non-crystalline (Bi₂O₃)₀.₅₅₈(Al₂O₃)₀.₂₁₂(ZnO)₀.₂₃ / r2SCAN+rVV10 (remark: a learned potential made the glass) / vibrational contribution to the entropy at 300 K 3.04 k_B per atom / zero-point vibrational energy (ZPVE) 59.4 meV/atom